At the DFT-r2SCAN level, BAl$_{3}$P$_{3}$Sb in Pmm2 shows a unit cell volume (8 atoms) of 160.6 Å³ and a volume per atom of 20.08 Å³. At the DFT-HSE06 level, Ra$_{3}$SnO in Imma shows a unit cell volume of 717.8 Å³ and a number of formula units Z of 4. At the DFT-r2SCAN level, Pt$_{2}$HfSi in Pnma shows a unit cell volume of 255.2 Å³ and a number of atoms in the cell of 16. According to HSEsol, CaMgRh2N2 in P4/mmm has a unit cell volume (Z = 1) of 84.42 Å³.